DFT results

DFT (PBEsol) predicts that Cu3AsSe4 (P-43m) has a bulk modulus of 73 GPa.

DFT (r2SCAN) gives SrAg$_{2}$In$_{5}$ (Immm, #71) a permittivity at 633 nm (ε1) of -21 and a permittivity at 633 nm (ε2) of 24.

DFT (r2SCAN) predicts that Ag2ZnScF7 (Imm2) has an energy above hull of 12 meV/atom, a cohesive energy of 4.25 eV/atom and a density of 4.96 g/cm³.

DFT (r2SCAN) predicts that TaNiRh (P6$_{3}$/mmc, #194) has a colour CIELAB (L*) of 75, a colour CIELAB (a*) of -1, a colour CIELAB (b*) of -5 and a colour CIELAB (C*) of 5.

DFT (r2SCAN) predicts that Au$_{3}$AsS$_{4}$ (Pmn2$_{1}$, #31) (remark: doubtful: the gap is so narrow that the bands may be inverted) has an electron effective mass of 1.18 electron masses.

r2SCAN+rVV10 gives ZrSe$_{2}$ (R-3m, #166) a highest phonon frequency of 264 cm-1, a highest longitudinal phonon frequency at gamma of 263 cm-1, a mean phonon frequency of 147 cm-1, a Debye temperature of the mean phonon frequency of 283 K, a widest phonon gap of 0 cm-1 and a zero point energy of 27.4 meV/atom.

DFT (r2SCAN) gives Ba$_{3}$Mg$_{2}$Ag$_{7}$ (R-3m, #166) a unscreened plasma energy of free electrons of 3.39 eV, a lowest plasmon of 7.96 eV, a plasmonic quality −ε1/ε2 at 633 nm of 1.0, a sunlight absorbed by an opaque piece of 30 %, a daylight through a 10 nm film of 36 % and a width of hyperbolic range of 0.00 eV.

hybrid DFT (HSE06) gives electrons trapped by the film itself in melt-quenched amorphous Ge$_{20}$As$_{30}$Se$_{50}$ (mean across sites) (remark: this method missed its lab check; a learned potential made the glass) a vertical level above valence band (charge -1 to 0) of 0.57 eV and a vertical level below conduction band (charge -1 to 0) of 1.13 eV.

r2SCAN+rVV10 gives a SiO$_{2}$(001) [I-42d] (distorted by relaxation)/bcc Ta(100) junction (remark: this method missed its lab check) an electronic permittivity of the film along the normal of 2.30.

HSE06+D3 gives NdBiO$_{2}$Cl$_{2}$ (P4/nmm, #129) (temperature: 300) a lattice thermal conductivity along c at 300 K by the Boltzmann equation in HSE06 of 1.00 W/(m K).

optB86b-vdW predicts that VSn$_{2}$S$_{6}$ (R-3, #148) has a density of states within about 0.2 eV of the Fermi level of 0.406 states/eV per atom.

r2SCAN with spin–orbit coupling predicts that holes in K2Sn(NH2)6 (R-3) (remark: The holes are so heavy that they may hop rather than move in bands, which the calculation assumes) has a Seebeck coefficient at 600 K (doping 1e+18 per cm³) of 816 μV/K, a Seebeck coefficient at 600 K (doping 1e+19 per cm³) of 617 μV/K, a Seebeck coefficient at 600 K (doping 1e+20 per cm³) of 419 μV/K and a Seebeck coefficient at 600 K (doping 1e+21 per cm³) of 217 μV/K.

DFT (r2SCAN) gives Mg$_{2}$Zn$_{7}$ (R-3m, #166) a unscreened plasma energy of free electrons of 5.37 eV, a least unscreened plasma energy over polarisations of 4.96 eV, a lowest plasmon of 11.87 eV, a plasmonic quality −ε1/ε2 at 633 nm of 0.66, a sunlight absorbed by an opaque piece of 23 % and a daylight through a 10 nm film of 11 %.

DFT (r2SCAN) predicts that Sc2RuMg (P4/mmm) (at 1.5 GPa) has a lattice constant a of 3.242 Å, a lattice constant c of 7.524 Å, a density of 4.522 g/cm³, a mean distance to the nearest neighbour of 2.861 Å and a mean distance from the Mg site to its 14 nearest neighbours of 3.301 Å.

HISS predicts that La$_{2}$CuAsS$_{5}$ (Ima2, #46) has an electron effective mass of 0.57 electron masses.

r2SCAN with HSE06 band edges predicts that Al on Mg's site in Mg2ZnSeS2 (Cmc21) (in the growth that favours it most) (remark: further charges may be stable) has a formation energy with Fermi level at valence band top (charge +1) of -2.29 eV and a formation energy with Fermi level at valence band top (charge -1) of 5.35 eV.

DFT (r2SCAN) gives Y2NiPtSi4 (Amm2) a colour CIELAB (L*) of 75, a colour CIELAB (a*) of 0.00, a colour CIELAB (b*) of 4 and a colour CIELAB (C*) of 4.

r2SCAN+rVV10 predicts that AsP5 (Cm) has an energy above hull of 30 meV/atom, a cohesive energy of 3.44 eV/atom and a density of 3.07 g/cm³.

r2SCAN shifted to the HSE06 gap gives Sr$_{2}$CaPN (P4/mmm, #123) a calculated onset above band gap of 0.08 eV, an onset of direct absorption at 10 per μm of 2.42 eV, a direct absorption at 589 nm of 2.8 per μm and an efficiency of an ideal solar cell 0.5 μm thick by direct absorption of 27.6 %.

DFT (r2SCAN) gives FePd$_{15}$Sn$_{4}$ (P4/mmm, #123) a volume of 15.7 Å³ per atom.

DFT (r2SCAN) gives LiAuC$_{2}$ (P-6m2, #187) a hole mass (in the ab plane) of 3.3 m_e and a hole mass (along c) of 0.39 m_e.

r2SCAN+U predicts that Ti$_{2}$Nb$_{7}$O$_{9}$ (P4/mmm, #123) has a magnetic moment of 0.00 μB per atom.

DFT (r2SCAN) predicts that MgCd$_{4}$O$_{5}$ (I4/mmm, #139) (remark: has imaginary modes; without LO-TO splitting) has a highest zone-center phonon of 573 cm⁻¹.

r2SCAN with HSE06 band edges gives the O$_{\mathrm{i}}$ defect in Ca$_{6}$HfO$_{8}$ (Fm-3m, #225) (optimal growth conditions for forming the defect) a formation energy with Fermi level at valence band top (charge +1) of 1.10 eV, a formation energy with Fermi level at valence band top (charge -1) of 5.37 eV and a formation energy with Fermi level at valence band top (charge -2) of 9.44 eV.